AuSnSb2 (space group Cmmm) was studied in AM05 (remark: without LO-TO splitting), where its highest-frequency Γ mode without LO–TO splitting equals 141 cm⁻¹.

tetragonal intermetallic WPd2Ag (space group P4/mmm) was studied in PBEsol, where its intrinsic resistivity at 300 K equals 9.3 μΩ cm.